Calculated properties

Calculations on Hf5Ga2C3 [R-3m, rhombohedral] (+0.8% biaxial strain in the (10-10) plane) with r²SCAN yield a cell volume per atom of 15.6 Å³/atom.
With r²SCAN+rVV10, we obtain for Zn4MnTe5 [Cm, monoclinic] a d ln M/d ln V of 0.13 and a bulk modulus under hydrostatic loading of 50.1 GPa.
Calculations on CeFe2TiO6 [P2_1/c, monoclinic] with r²SCAN+U yield a magnetic moment of 0.00 μ_B/atom.
With GGA-PBEsol, we obtain for a neutral vacant nitrogen site (Va_N) in Ti5Mo3C2N2 [C2, monoclinic] (36-atom cell) a N(E) within ~0.4 eV of EF of 0.685 states/eV per atom.
With PET-OMat-S (machine-learned potential), we obtain for the RuFeIrSi (110) surface [F-43m, cubic] (8.3 Å film) a surface energy σ of 1.73 J/m².
Calculations on Mg4TeSe3 [Pm-3m] (-2% biaxial strain in the (111) plane) with PET-OMat-S (machine-learned potential) yield a lowest zone-centre optic mode frequency (negative when imaginary) of 50.25 cm^-1.
With r²SCAN, we obtain for NbRhPt [Cmcm, orthorhombic] a mean imaginary dielectric constant ε₂ due to interband transitions at wavelengths of 800 to 2500 nm of 44.
Calculations on AgScP2Se6 [P-31c] with r²SCAN+rVV10 yield an Ag-site Vzz of -1.23 ×10²¹ V/m², a η of the EFG at Ag of 0.00, a Sc-site Vzz of -1.59 ×10²¹ V/m², a η of the EFG at Sc of 0.00, a Sc quadrupolar coupling constant CQ (absolute value) of 8.47 MHz and a max. NQR freq. (Sc) of 1.81 MHz.
With GGA-PBEsol, we obtain for LaIr5Al2 [I4/mmm, tetragonal] a lowest zone-centre optic mode frequency (negative when imaginary) of 76.06 cm^-1.
With r²SCAN, we obtain for Ti3Mn3O [Fd-3m, cubic] an E_f of -0.90 eV atom⁻¹.
With r²SCAN, we obtain for Li7SbO6 [R3, rhombohedral] a F_vib including zero-point energy at 50 K of 78 meV per atom, a F_vib including zero-point energy at 100 K of 77 meV per atom, a F_vib including zero-point energy at 200 K of 72 meV per atom, a F_vib including zero-point energy at 298 K of 61 meV per atom, a F_vib including zero-point energy at 600 K of -7 meV per atom and a F_vib including zero-point energy at 1000 K of -152 meV per atom.
Calculations on C10H14N2O2S [P-1, triclinic] with r²SCAN+rVV10 yield a 45 component of the elastic stiffness tensor in Voigt notation of 1.8 GPa, a 46 component of the elastic stiffness tensor in Voigt notation of 0.1 GPa and a 56 component of the elastic stiffness tensor in Voigt notation of 0.1 GPa.
With r²SCAN, we obtain for YTa2CrC4 [Cmcm, orthorhombic] a 11 component of the elastic stiffness tensor in Voigt notation of 435 GPa, a 12 component of the elastic stiffness tensor in Voigt notation of 150 GPa, a 13 component of the elastic stiffness tensor in Voigt notation of 117 GPa, a 22 component of the elastic stiffness tensor in Voigt notation of 449 GPa, a 23 component of the elastic stiffness tensor in Voigt notation of 145 GPa and a 33 component of the elastic stiffness tensor in Voigt notation of 414 GPa.
With r²SCAN+rVV10 shifted to the HSE06 gap, we obtain for NaPbNpCl6 [P-31c, trigonal] a threshold energy for direct absorption of 1 per micrometer of 4.78 eV, a computed absorption threshold measured from the band-gap energy of 1.06 eV, a threshold energy for direct absorption of 10 per micrometer of 5.11 eV, a linear absorption coefficient (direct transitions, 589 nm) of 0.00 per μm and a theoretical maximum power conversion efficiency of a 0.5 μm thick solar cell from direct absorption of 0.0 %.
With GGA-PBEsol, we obtain for Ta2Pd4Cu3 [C2/m, monoclinic] a crystal density of 12.87 g/cm^3, an average nearest-neighbor distance ⟨dNN⟩ of 2.658 Å, a lattice constant a of 8.560 Å, a lattice parameter b of 3.775 Å, a c-axis length of 8.186 Å and a β angle of the conventional unit cell of 107.4 °.
Calculations on the (11-1) surface of AuAsO4 [C2/c] (ending in O (out of AsO2) over AsO (out of AsO2) and O) with r²SCAN yield a change in distance of the outermost O atoms from the slab midplane on relaxation of -1.03 Å.
Calculations on the (0001) face of rucklidgeite (PbBi2Te4) with r²SCAN+rVV10 yield a surface energy σ of 0.14 J/m².
With r²SCAN, we obtain for La2NiPt4Sb3 [P-4m2, tetragonal] a μ0M of 0.042 T and an electron spin polarisation at εF of -13 %.
With PET-OMat-S (machine-learned potential), we obtain for Fe3AlGe2 [P4/mmm, tetragonal] a bulk modulus B0 of 177 GPa.
Calculations on Mg2CoRuGe2 [Ibam, orthorhombic] with r²SCAN yield a magnetic moment of 0.00 μ_B/atom.
With r²SCAN, we obtain for Sc4ZrNi [P4/mmm, tetragonal] a spectral position of the reflectivity minimum of 420 nm and a reflectance R(λ_dip) of 43 %.
Calculations on CsP7 [Pbcm, orthorhombic] (at 300 K) with r²SCAN+rVV10 yield a κph of 1.0 W m-1 K-1, an isotopically pure lattice thermal conductivity of 1.0 W m-1 K-1, a lattice thermal conductivity including grain-boundary scattering (100 nm grains) of 0.95 W m-1 K-1, a thermal diffusivity of the lattice of 0.77 mm²/s, a CV of 1.36 MJ/(m³ K) and a heat-capacity-weighted anharmonic linewidth-to-frequency ratio in percent of 2.2.
Calculations on C6H6N4O4 [P-1, triclinic] with r²SCAN+rVV10 yield a computed minimum vertical gap between the valence and conduction bands of 1.64 eV.
With HSE, we obtain for substitutional germanium on the aluminum site next to a vacant nitrogen site (Ge_Al–Va_N) in 2H-AlN (remark: a lower state of Ge_Al–v_N(-3) may be missing) an association energy (Ge_Al⁻¹ + Va_N⁻² -> (Ge_Al–Va_N)⁻³, > 0 is attractive) of 3.27 eV.